First-principles data

[r²SCAN] alpha-MoB2: bare intraband plasma frequency ħω_p = 8.41 eV, smallest eigenvalue of the unscreened plasma frequency tensor = 8.06 eV, LSPR quality factor −ε′/ε″ (λ = 633 nm) = 0.92, solar absorptance αs (opaque) = 22 %, luminous transmittance of a 10 nm thick film = 15 %, bandwidth of hyperbolic dispersion = 0.00 eV
[r2SCAN+rVV10] C4H12Cl4Se2Te in P21/c, no. 14: mean C Bader volume = 11.3 Å^3, mean H Bader volume = 6.2 Å^3, mean Te Bader volume = 19.1 Å^3, mean Se Bader volume = 25.6 Å^3, mean Cl Bader volume = 32.9 Å^3
[r²SCAN] Y2TiPd3Ga4 in P-4m2, no. 115: mean Y Bader volume = 16.2 Å^3, mean Ti Bader volume = 12.2 Å^3, mean Pd Bader volume = 23.1 Å^3, mean Ga Bader volume = 18.0 Å^3
[r²SCAN] SiS2-type BeBr2: conduction band edge slope dE_c/dT at 300 K with fixed lattice parameters = -0.12 meV/K, fixed-lattice zero-point renormalisation of the conduction band edge = -98 meV, fixed-lattice ΔE_CBM(300 K) = -108 meV
[the RPA on formation and cohesion (on r2SCAN's orbitals)] Hf3ZrN in Cm: cohesive energy in the random-phase approximation = 6.69 eV/atom
[mBEEF] Sc3InO in Pm-3m, no. 221: near-Fermi-level density of states (DOS, window half-width ≈ 0.2 eV) = 0.729 states/eV per atom
[r²SCAN] defect chalcopyrite HgGa2Se4: calculated band-gap energy = 1.40 eV; vs expt.: band gap 1.95 eV (single crystal, photoelectric measurements)
[r²SCAN] Fe2Co in P-3m1: density = 8.27 g/cm³, ΔE vs. competing phases = 6 meV atom⁻¹, cohesive energy = 4.84 eV/atom, total DOS at the Fermi energy = 0.39 per eV per atom